Calculated properties

crystal & symmetry & method & dω/dP of the highest-frequency phonon [cm-1/GPa] & mode Grüneisen parameter of the highest-frequency phonon & lowest Grüneisen parameter among modes from 50 cm-1 upward & bulk modulus of elasticity [GPa] \\
\hline
Pd2ZrIn & Fm-3m & r²SCAN & 2.4 & 2.20 & 2.2 & 151 \\